DFT results

compound  space group  case  method  remark  result  experiment
KAs$_4$O$_6$Cl  No. 191  -  r²SCAN+rVV10  -  K phonon band center 91 1/cm; As phonon band center 227 1/cm; O phonon band center 452 1/cm; Cl phonon band center 79 1/cm  -
HfO$_2$ covered by Bi$_3$Ba  -  -  DFT (r2SCAN)  a learned potential made the glass; this method failed a lab check: effective work function on HfO₂  metal gate effective work function 3.54 eV  -
CoVP  No. 11  -  DFT (r2SCAN)  -  electronic density of states at the Fermi level N(E$_F$) 0.12 per eV per atom  -
Np$_2$UNa$_3$N$_6$  No. 12  -  DFT (r2SCAN)  -  average QTAIM atomic volume of Na 9.1 Å³; average QTAIM atomic volume of U 15.9 Å³; average QTAIM atomic volume of Np 17.2 Å³; average QTAIM atomic volume of N 16.9 Å³  -
Nb$_6$LuCsCl$_{18}$  No. 163  -  DFT (r2SCAN)  -  mean atoms-in-molecules (AIM) charge on Cs 0.92 e; mean atoms-in-molecules (AIM) charge on Lu 2.16 e; mean atoms-in-molecules (AIM) charge on Nb 1.39 e; mean atoms-in-molecules (AIM) charge on Cl -0.64 e  -
Ca$_2$Rb$_2$CsF$_7$  No. 139  -  DFT (r2SCAN)  -  average QTAIM atomic volume of Cs 32.3 Å³; average QTAIM atomic volume of Rb 27.0 Å³; average QTAIM atomic volume of Ca 11.3 Å³; average QTAIM atomic volume of F 16.9 Å³  -
Ni2AuTe6  P-31m  -  HISS+SOC  -  cell volume per atom 23.8 Å³ per atom  -
beta-tantalum  No. 113  at 300 K  DFT (r2SCAN)  metallic, and in good metals electrons carry most of the heat; the lattice part leaves out scattering by electrons, so may be too high  κ$_{el}$ at 300 K from the Wiedemann–Franz relation 3.7 W/m-K; lattice thermal conductivity κ$_L$ in the a direction 6.4 W/m-K; b-axis lattice thermal conductivity 6.4 W/m-K; κ$_L$ along c 12 W/m-K  Ta (bcc, Im-3m): thermal conductivity = 57 W/(m K), thermal conductivity = 0.575 W/(cm K) (298 K)
NbMn$_2$S$_6$  No. 12  -  r²SCAN+rVV10  -  cell volume per atom 18.9 Å³ per atom  -
polar orthorhombic hafnia  No. 29  defect pair of substitutional Al on the Hf site and substitutional Zr on the Hf site  DFT (r2SCAN)  the host may rearrange around Al_Hf(+1)  pair binding energy (Al$_{Hf}^{+1}$ + Zr$_{Hf}^{0}$ -> (Al$_{Hf}$-Zr$_{Hf}$)$^{+1}$, energy released on pairing) 0.05 eV  -
MnYCl$_6$  No. 5  -  r²SCAN+U+rVV10  -  energy above the ground-state hull 41 meV atom⁻¹; crystallographic density D$_x$ 2.84 g/cm3  -
Cu$_2$PdFe  No. 99  +1% uniaxial strain along [100]  DFT-PBEsol  without LO-TO splitting  highest Γ-point phonon frequency 266 1/cm  -
RuCaBa$_2$O$_6$  No. 225  -  DFT-PBEsol  not the ground state  net magnetization 0.19 μB/atom  -
GaCu$_4$Sr$_2$Ge$_3$  No. 115  -  DFT (r2SCAN)  -  imaginary part of the dielectric constant due to interband transitions at 0.5 eV 49; imaginary part of the dielectric constant due to interband transitions at 0.75 eV 35; imaginary part of the dielectric constant due to interband transitions at 1 eV 21; imaginary part of the dielectric constant due to interband transitions at 1.25 eV 19; imaginary part of the dielectric constant due to interband transitions at 1.5 eV 20; imaginary part of the dielectric constant due to interband transitions at 2 eV 10  -
Rh$_4$Pd$_3$SrO$_{12}$  No. 204  -  DFT (r2SCAN)  -  Sr 4d partial density of states at the Fermi level per eV per Sr atom 0.060; Pd 4d partial density of states at the Fermi level per eV per Pd atom 1.00; Rh 4d partial density of states at the Fermi level per eV per Rh atom 0.79; O 2p partial density of states at the Fermi level per eV per O atom 0.39  -
strontium molybdate(IV) (SrMoO$_3$)  No. 74  -0.8% biaxial strain in the (001) plane  DFT (r2SCAN)  doubtful  shortest center-to-vertex distance in the Sr coordination polyhedron 2.705 Å  -
NiCo2Ti3(PO4)6  R3  -  r²SCAN+U  -  nickel electric field gradient (V$_{zz}$) 0.62 ×10²¹ V/m²; asymmetry parameter of the electric field gradient at Ni 0.45; magnitude of C$_Q$(Ni) 2.44 MHz; highest NQR transition frequency for Ni 1.26 MHz  -
uranium trialuminide (UAl$_3$)  No. 139  -  DFT (r2SCAN)  -  shear modulus 37 GPa; elastic modulus (E) 95 GPa  -
Na2SnGeCl6  R3  -  r²SCAN+rVV10  -  energy above the ground-state hull 31 meV atom⁻¹; cohesive energy 3.25 eV per atom; crystallographic density D$_x$ 2.64 g/cm3; ΔH$_f$ (incl. SOC) -1.481 eV per atom  -
Co2NiSn4  R-3m  on the lattice of Co2AgSn4  hybrid DFT (HSE06)  -  calculated energy band gap 0.00 eV  -
Pt3Si  C2/m  electrons  r²SCAN + spin-orbit coupling  The undoped crystal's own electrons and holes change the coefficient by 10 μV/K or more up to 10²¹ per cm³ at 300 K, up to 10²¹ at 600 K and up to 10²¹ at 900 K, and the second set's often at heavier doping and lower temperature too. Those values, of which some even have their sign reversed, hang on the overlap, and on giving electrons and holes the same relaxation time  thermopower at 300 K for a doping level of 1e+18 cm⁻³ 7 μV K⁻¹; thermopower at 300 K for a doping level of 1e+19 cm⁻³ 7 μV K⁻¹; thermopower at 300 K for a doping level of 1e+20 cm⁻³ 4 μV K⁻¹; thermopower at 300 K for a doping level of 1e+21 cm⁻³ -19 μV K⁻¹  -
PdGe  P63/mmc  -  DFT (r2SCAN)  -  shortest Pd–Ge bond length 2.56 Å  -
KMnTeO6  P312  -  DFT (r2SCAN)  -  energy above the ground-state hull 93 meV atom⁻¹; cohesive energy 4.05 eV per atom; crystallographic density D$_x$ 3.97 g/cm3; ΔH$_f$ (incl. SOC) -1.442 eV per atom  -
TlKO$_2$  No. 166  -  DFT (r2SCAN)  -  K phonon band center 148 1/cm; Tl phonon band center 107 1/cm; O phonon band center 327 1/cm  -
CdMgS$_2$  No. 8  -  DFT (r2SCAN)  -  largest linear electro-optic coefficient 2.18 pm/V; largest EO figure of merit n³r 20.7 pm/V; maximum n³r/ε with ε along the applied field 2.76 pm/V  -
AlKPo$_2$  No. 140  -  r²SCAN+rVV10  -  K/G 1.54; longitudinal sound velocity 2.62 km/s; shear sound velocity 1.54 km/s; average speed of sound 1.71 km/s; Debye temperature (Θ$_D$) 157 K; glass limit of κ$_{lat}$ 0.30 W/m-K  -
Zn$_3$Cu$_2$Ti  No. 194  -  DFT (r2SCAN)  -  unscreened Drude plasma energy 4.40 eV; smallest principal value of unscreened ħω_p 4.10 eV; lowest plasmon frequency 13.67 eV; plasmonic figure of merit −ε′/ε″ at 633 nm 0.20; solar-weighted absorptance of an optically thick sample 43 %; daylight transmission at 10 nm thickness 36 %  -
alpha-P3N5  C2/c  N vacancy, site 8f at 0.13 0.36 0.19  r²SCAN with HSE06 band edges  further charges may be stable  emission FWHM at 300 K for hole capture in charge state -1 0.68 eV  -
NiSrGe$_2$  No. 63  -  DFT (r2SCAN)  -  hyperbolic bandwidth 0.00 eV; mean imaginary part of the interband dielectric function from 800 to 2500 nm 24  -
Tl2Sn2S3  C2/c  -  r²SCAN+rVV10  -  b-axis hole mass m$_h$,b 0.37 mₑ; hole effective mass along a direction 25° from [101] 1.0 mₑ; hole effective mass along a direction 14° from [10−1] 6.2 mₑ  -
(20-1) Ti$_4$N$_5$ surface  No. 2  -  DFT (r2SCAN)  -  E$_{surf}$ 1.34 J m⁻²  -
cubic RbBr(100) deposited on cubic YN(100)  -  -  r²SCAN+rVV10  -  work of separation per unit area 0.312 J m⁻²; minimum distance across the interface d$_{min}$ 3.29 Å; interface dipole barrier -1.05 eV  -